## orthorhombic KSi2N3 (Cmc2_1, #36)
HSE06 results
theoretical smallest direct gap: 5.49 eV
theoretical fundamental gap including spin–orbit effects: 5.05 eV